First-principles data

Crystal, Symmetry, Theory, Mean interband ε2 from 800 to 2500 nm
Ba4RhO (barium rhodium oxide), #63, r²SCAN, 15
Ni4Sc3Ge2Si2, #71, r²SCAN, 25
AlTi4AsN2, #187, r²SCAN, 38
HfNiRhAu intermetallic, #47, r²SCAN, 15
HfIr2Si2 (hafnium iridium silicide), #129, r²SCAN, 24
GaV4C2Sb, #187, r²SCAN, 47
La3RhCu2In3 intermetallic, #189, r²SCAN, 34
PtCu5Au4, P4/mmm, r²SCAN, 28
ZrNi3Ga2 intermetallic, #194, r²SCAN, 32
SrZn2Ga2 intermetallic, #139, r²SCAN, 17
LaPt intermetallic, #63, r²SCAN, 14
ZrCuZn2 intermetallic, #63, r²SCAN, 33
V4AlSn intermetallic, #123, r²SCAN, 16
Y6GeTe2Se3, #12, r2SCAN+rVV10, 18
AlB2-type terbium diboride, -, r²SCAN, 2.2
Zr2SnSb2, P4/mbm, r²SCAN, 28